Simulation summary

crystal; symmetry; system; observed; theory; remark; result
fergusonite YNbO4; -; temperature: 300, grain: 20; -; HSE06; -; lattice part of the thermal conductivity parallel to c at room temperature (Boltzmann transport theory, HSE06 hybrid DFT) 5.21 W/m-K
KAg(NO3)4; P2_1/c, no. 14; -; -; r2SCAN; -; "shortest N–O distance 1.21 Å; shortest Ag–O distance 2.03 Å; shortest K–O distance 2.78 Å"
LaPd3PtB; P6/mmm, no. 191; -; -; r2SCAN; -; "avg. Bader charge (La) 1.65 e; avg. Bader charge (Pd) -0.34 e; avg. Bader charge (Pt) -0.71 e; avg. Bader charge (B) 0.07 e"
hcp Cu(20-21) surface; P6_3/mmc, no. 194; -; Cu (Fm-3m): work function 4.7 eV (approximate value, photoelectric); r²SCAN+rVV10; -; vacuum work function 4.7 eV
CsMgH3; R-3m, no. 166; point defect H_i; -; r²SCAN with HSE06 band edges; -; "no. of unpaired electrons for defect charge +1 0.00; no. of unpaired electrons for defect charge 0 1; no. of unpaired electrons for defect charge -1 0.00"
amorphous Mg0.8Nd0.2O1.1 on GaN; -; -; -; r2SCAN; a learned potential made the glass; "mass density of the insulator 4.10 g/cm3; insulator's high-frequency relative permittivity ε∞ 3.27"
LiY2MoO6; P2_1/c, no. 14; -; -; r²SCAN+U; -; "electron DOS effective mass 2.6 m_e; conduction band effective density of states Nc at room temperature 1e+20 cm^-3; energy of the next same-spin conduction band above the lowest conduction band 0.02 eV; effective mass of a hole (m*h) 16 m_e; hole density-of-states effective mass 17 m_e; VB effective density of states at room temperature 1.8e+21 cm^-3"
BaVAs2O8; P2_1/c, no. 14; -; -; r²SCAN+U; -; "n(Ba 5p) per atom summed over filled states 5.9; occupied Ba 5p band centre relative to the VBM -11.40 eV; n(V 3d) per atom summed over filled states 3.0; occupied V 3d band centre relative to the VBM -3.21 eV; n(As 4s) per atom summed over filled states 0.5; occupied As 4s band centre relative to the VBM -9.82 eV"
AuLi4; I4/mmm, no. 139; -; -; PET-MAD-S 1.6 (machine-learned potential); -; heat of formation -0.3 eV atom⁻¹
Sr2ScO3F; P4/nmm, no. 129; electrons; -; r²SCAN + SOC; -; "(PF/τ)_max (300 K) 2.9 ×10¹⁰ W/(m K² s); (PF/τ)_max (600 K) 7.3 ×10¹⁰ W/(m K² s); (PF/τ)_max (900 K) 17 ×10¹⁰ W/(m K² s)"
La2Pt3AgGe4; P-4m2; -; -; r2SCAN; -; "ε2 at 3 eV excluding the intraband (Drude) term 9.0; ε2 at 5 eV excluding the intraband (Drude) term 8.2"
Ba2Pt6GaSn; C2/m, no. 12; -; -; r2SCAN; -; bulk modulus K 96 GPa
Hf2FeRu; P4/mmm, no. 123; -; -; r2SCAN; -; "orbital-resolved DOS at EF for Hf 5d (eV⁻¹ per Hf atom) 0.21; orbital-resolved DOS at EF for Fe 3d (eV⁻¹ per Fe atom) 0.24; orbital-resolved DOS at EF for Ru 4d (eV⁻¹ per Ru atom) 0.13"
amorphous LuTbO3 on top of gallium nitride; -; -; -; r²SCAN with hybrid band edges; "a learned potential made the glass; this method failed a lab check: barrier for electrons; 4f levels left out"; conduction band discontinuity (insulator minus the semiconductor) 1.235 eV
Sr2HfZrP4; P2/m, no. 10; -; -; r2SCAN; without LO-TO splitting; highest Γ-point phonon frequency 327 cm^-1
C12H8N6O2S2; P-1, no. 2; -; -; HSE06; -; calculated band gap Eg 1.4 eV